Computed values

Calculations on LiSrLaZr3O9 (space group P3m1) with SevenNet-0 (machine-learned potential) yield a unit-cell volume (Z = 1) of 221.6 Å³.
With SevenNet-l3i5 (machine-learned potential), we obtain for Mn2Co4HgGe (space group R-3m) a unit cell volume (hexagonal axes, 24 atoms) of 300.8 Å³.
Calculations on Cs2Ag4BrCl5 (space group Amm2) with SevenNet-l3i5 (machine-learned potential) yield a volume of the unit cell (24 atoms) of 819.1 Å³.
Calculations on the scandium sulfide Sc3S4 (space group C2/m) with r2SCAN+rVV10 yield a volume of the conventional unit cell (56 atoms) of 1098 Å³.
With DFT (r2SCAN), we obtain for Cd3Sc2Si3O12 (space group Ia-3d) a unit cell volume (160 atoms) of 1819 Å³.
With DFT-PBEsol, we obtain for Zr8Co6PdPt intermetallic (space group P2/m) (remark: doubtful) a conventional cell volume (16 atoms) of 259.4 Å³.
Calculations on V2Rh3Pt (space group Cmmm) with MACE-MPA-0 (machine-learned potential) yield a conventional cell volume of 169.8 Å³ and a number of formula units Z of 2.
With DFT (r2SCAN), we obtain for Hf2NiGa3 intermetallic (space group R-3m) a volume of the unit cell (hexagonal axes, 18 atoms) of 282.6 Å³ and a volume per atom of 15.70 Å³.